First-principles data

ordered W3Se0.5S1.5 in No. 38 was studied in GFN1-xTB (tight binding), where its unit cell volume (20 atoms) equals 332.6 Å³. Within LDA, Rb2SrCd2O4 in C2/m is found to have a unit cell volume (Z = 2) of 337.9 Å³ and a volume per atom of 18.77 Å³. Cu2CrSiO5 in No. 129 was studied in PBE+U, where its unit cell volume equals 193.3 Å³ and its number of atoms in the cell equals 18. Within PBE+U, rutile nickel(II) fluoride is found to have a unit cell volume of 67.94 Å³ and a number of atoms in the cell of 6. Rh3Ir5 in No. 123 was studied in r2SCAN, where its unit cell volume (Z = 1) equals 112.2 Å³. Within r2SCAN+U, Sr2TmMoO6 in No. 12 is found to have a unit cell volume of 273.4 Å³ and a number of formula units Z of 2. Within PET-MAD-S 1.6 (machine-learned potential), CaAl2C2 in No. 164 is found to have a unit cell volume (5 atoms) of 65.49 Å³. RbZnAs in No. 129 was studied in r2SCAN, where its unit cell volume equals 157.9 Å³ and its number of atoms in the cell equals 6. Within PBEsol, Zr2InC MAX phase is found to have a unit cell volume (Z = 2) of 143.5 Å³. Within BEEF-vdW, Nb3W2Al in No. 123 is found to have a unit cell volume of 102.2 Å³ and a number of atoms in the cell of 6. PrNi2B2C in No. 139 was studied in PBEsol, where its unit cell volume (Z = 2) equals 129.8 Å³. SrInN in P4/nmm was studied in PBEsol, where its unit cell volume equals 121.6 Å³, its number of formula units Z equals 2 and its volume per atom equals 20.27 Å³.